Calculations on Nb3TeI3Cl4 [P3m1] with r²SCAN+rVV10 yield an electron mass (in the ab plane) of 3.7 m_e and an electron mass (along c) of 1.3 m_e.

Calculations on orthorhombic Cr₄Fe₂AlGa [Pmmn] (2/2 SL) with SOGGA yield a calculated band gap of 0.00 eV.

With r²SCAN+rVV10, we obtain for triclinic C₁₁H₁₅BF₂ [P1̄] an energy above hull of 67 meV/atom, a cohesive energy of 4.79 eV/atom and a density of 1.38 g/cm³.

With r2SCAN, we obtain for rhombohedral CaLa₂Co [R3̄m] a volume of 34.7 Å³/atom.

Calculations on rhombohedral Ta₂MoCo₉ [R3m] with PBEsol yield a calculated band gap of 0.00 eV.

Calculations on Sb in place of As at the interface of Pt(001) on GaAs(001) (1.56×10¹⁴ per cm²) with HSE06 (remark: an idealized interface; the same calculation in r2SCAN failed its lab check on Si and Ge) yield an energy relative to the main interface site (in place of As, in the interior of GaAs) of 0.36 eV, an energy relative to the main interface site (in place of As, in the fourth atomic layer of GaAs) of 0.31 eV and an energy relative to the main interface site (in place of As, in the second atomic layer of GaAs) of 0.00 eV.

With r2SCAN, we obtain for tetragonal CaIr₃Ga₄ [P4/mmm] a permittivity at 633 nm (ε1) of -4.7 and a permittivity at 633 nm (ε2) of 18.

With r2SCAN, we obtain for cubic NiZr₆Cl₁₅ [Im3̄m] a mean Bader basin volume (Ni) of 21.4 Å³, a mean Bader basin volume (Zr) of 13.2 Å³ and a mean Bader basin volume (Cl) of 29.4 Å³.